First-principles data

Calculations on tetragonal TlS [No. 140] with PBE0 yield a unit cell volume of 433.6 Å³ and a number of formula units Z of 8.

Calculations on Li12MgZn12Ga4Ge16 [I-43m] with r²SCAN yield a unit cell volume (Z = 2) of 1639 Å³.

With r²SCAN, we obtain for Ta$_{2}$Nb$_{3}$V [No. 166] a unit cell volume (hexagonal axes) of 317.0 Å³ and a number of atoms in the cell of 18.

Calculations on MgAg2PbS4 [P-42m] with mBEEF yield a unit cell volume of 199.2 Å³, a number of atoms in the cell of 8 and a volume per atom of 24.90 Å³.

Calculations on MgAg$_{5}$Hg$_{2}$ [No. 55] with BEEF-vdW yield a unit cell volume of 319.2 Å³, a number of formula units Z of 2 and a volume per atom of 19.95 Å³.

Calculations on Ta$_{14}$MoW [No. 65] with r²SCAN yield a unit cell volume of 569.2 Å³ and a number of formula units Z of 2.

Calculations on omega-phase Ti with PET-MAD-S 1.6 (machine-learned potential) yield a unit cell volume of 51.37 Å³, a number of atoms in the cell of 3 and a volume per atom of 17.12 Å³.

Calculations on SrZnF$_{4}$ [No. 123] with GGA-PBEsol yield a unit cell volume of 78.00 Å³ and a number of formula units Z of 1.

With PBE+D3, we obtain for AlSb [F-43m] a unit cell volume (Z = 4) of 238.2 Å³.

With r²SCAN, we obtain for Cu$_{6}$Fe$_{2}$SnS$_{8}$ [No. 115] a unit cell volume of 304.8 Å³, a number of atoms in the cell of 17 and a volume per atom of 17.93 Å³.

Calculations on C$_{16}$H$_{6}$S$_{6}$ [No. 15] with rVV10 yield a unit cell volume of 1406 Å³ and a number of atoms in the cell of 112.

Calculations on RbAlS2 [C2/c] with GGA-PBEsol yield a unit cell volume of 443.7 Å³ and a number of atoms in the cell of 16.